Computed values

crystal, space group, theory, cell volume V (32 atoms) [Å³]
TiSb2O5, C2/c, r2SCAN+rVV10, 453.8